Computed values

| Compound | Symmetry | Functional | Calculated spin-resolved band gap (one channel) [eV] |
|---|---|---|---|
| CaY(BO3)2 | R-3 | HSE06 | 7.68 |